At the LAK level, W (space group Im-3m, cubic) shows a near-Fermi-level density of states (DOS, window half-width ≈ 0.2 eV) of 0.332 states/eV per atom and a mean magnitude of the group velocity on the Fermi surface of 8.636 10⁵ m/s. At the LAK level, La5Ag4Sn (space group P4/mmm) shows a near-Fermi-level density of states (DOS, window half-width ≈ 0.2 eV) of 0.977 states/eV per atom. According to vdW-DF3-opt1, the (110) LaZnAl surface (space group Pnma, orthorhombic) (7.9-Å-thick slab) has a near-Fermi-level density of states (DOS, window half-width ≈ 0.2 eV) of 0.820 states/eV per atom. According to r2SCAN meta-GGA, Mo3W3Si2 (space group R32) (+2% biaxial strain in the (0001) plane, other dimensions held) has a near-Fermi-level density of states (DOS, window half-width ≈ 0.2 eV) of 0.458 states/eV per atom, an E<sub>strain</sub> of 22.39 meV per atom and an average in-plane stress (tensile positive) of 11.68 GPa. According to DFT-LDA, La<sub>3</sub>YO (space group Pm-3m, cubic) (external pressure of 1.5 GPa) has a near-Fermi-level density of states (DOS, window half-width ≈ 0.2 eV) of 0.751 states/eV per atom. According to HSE06 hybrid DFT, delafossite PdCoO<sub>2</sub> (space group R-3m, rhombohedral) (+1.2% (0001) biaxial strain) has a near-Fermi-level density of states (DOS, window half-width ≈ 0.2 eV) of 0.078 states/eV per atom, an E<sub>strain</sub> of 3.879 meV per atom and an average in-plane stress (tensile positive) of 4.992 GPa. According to DFT (PBEsol), Fe<sub>2</sub>Mn<sub>3</sub>Pt (space group P-3m1, trigonal) (-2.4% (0001) biaxial strain) has a near-Fermi-level density of states (DOS, window half-width ≈ 0.2 eV) of 0.847 states/eV per atom, a spin polarisation near the Fermi level of 69.57 %, a maximum spin magnetic moment on a single atom of 2.530 Bohr magnetons and an average in-plane stress (tensile positive) of -12.37 GPa. At the r2SCAN meta-GGA level, Mg<sub>3</sub>Y<sub>2</sub>Co<sub>2</sub> (space group C2/m, monoclinic) (+4.5% (010) biaxial strain) shows a near-Fermi-level density of states (DOS, window half-width ≈ 0.2 eV) of 0.737 states/eV per atom, an E<sub>strain</sub> of 12.80 meV per atom and an average in-plane stress (tensile positive) of 1.937 GPa. According to DFT (PBEsol), Cu<sub>2</sub>AuSn (space group R3m, rhombohedral) (external pressure of 2.5 GPa) has a near-Fermi-level density of states (DOS, window half-width ≈ 0.2 eV) of 0.239 states/eV per atom. At the r2SCAN+SOC level, CaLa<sub>2</sub>Ga<sub>3</sub> (space group P4/mmm, tetragonal) shows a near-Fermi-level density of states (DOS, window half-width ≈ 0.2 eV) of 0.680 states/eV per atom. At the DFT (PBEsol) level, Sc<sub>3</sub>C<sub>2</sub> (space group R-3c, rhombohedral) shows a near-Fermi-level density of states (DOS, window half-width ≈ 0.2 eV) of 0.704 states/eV per atom, a G<sub>Hill</sub> of 65.70 GPa, an E<sub>Hill</sub> of 169.3 GPa, a relative energy E<sub>rel</sub> (reference: P-3m1 structure) of 19.24 meV per atom, a ν<sub>VRH</sub> of 0.289 and a polycrystalline longitudinal elastic wave velocity v<sub>l</sub> of 7.890 km s⁻¹. At the HSE06 hybrid DFT level, Ti<sub>3</sub>Ru (space group Cmcm, orthorhombic) shows a near-Fermi-level density of states (DOS, window half-width ≈ 0.2 eV) of 0.673 states/eV per atom.